DFT results

Within r2SCAN+rVV10, Cmcm ZrSi(111) on Fdd2 PtF4(110) is found to have a shortest nearest-neighbour distance across the interface of 1.60 angstrom and an interface dipole Δ of -3.56 eV.

Within r²SCAN, Mn6C2N [P-31m] is found to have a bulk elastic modulus of 176 GPa.